Within PBEsol, Ti2RuAl (P4/mmm) is found to have a volume of the conventional unit cell (Z = 1) of 59.58 Å³.
CoAsS (Pmn21) was studied in r2SCAN, where its cell volume (Z = 2) equals 88.00 Å³.
La3GeS2 (P-3m1) was studied in PET-OMAD-S (machine-learned potential), where its volume of the conventional unit cell (Z = 1) equals 159.1 Å³.
Within r2SCAN+rVV10, Rb5Sc4O8 (Cmmm) is found to have a conventional cell volume of 760.6 Å³ and a number of atoms in the cell of 34.
Within PBEsol, In3Al3N2As4 (P3m1) is found to have a unit cell volume (12 atoms) of 250.1 Å³ and a volume per atom of 20.85 Å³.
ZnSc2Se4 spinel was studied in PBEsol, where its cell volume (Z = 8) equals 1296 Å³.
RbOsF6 (R-3m) was studied in PET-OMat-S (machine-learned potential), where its unit cell volume (hexagonal axes, Z = 3) equals 432.2 Å³.
TiWAl (P-6m2) was studied in PBE, where its cell volume V equals 47.97 Å³ and its number of atoms in the cell equals 3.